Computed values

Within r2SCAN+rVV10, Cs3K2TlBr6 (C2/m) is found to have an electron effective mass m$_{n}$* (density of states) of 1.2 m₀, a conduction-band effective DOS at 300 K of 3.3e+19 per cm³, a spacing of the two lowest CBs of 0.58 eV, an effective mass of a hole (m*$_{h}$) of 3.4 m₀, a hole density-of-states effective mass of 5.2 m₀ and a N$_{v}$ at 300 K of 3e+20 per cm³. Cd$_{3}$Sn$_{2}$TeI$_{6}$Br$_{2}$ (P$\bar{3}$m1, no. 164) was studied in G0W0 from r2SCAN (with r2SCAN's spin-orbit coupling added), where its calculated direct QP gap (G₀W₀+SOC) equals 1.20 eV and its calculated difference between the direct and fundamental band gaps (G0W0+SOC) equals 0.00 eV. Mo$_{6}$Co$_{5}$Si$_{2}$ (C2/m, no. 12) was studied in PBEsol, where its magnetization M equals 0.0 Bohr magnetons per atom. LiMgAlSi$_{3}$As$_{6}$ (P2$_{1}$, no. 4) was studied in r2SCAN, where its E$_{form}$ equals -0.4 eV per atom.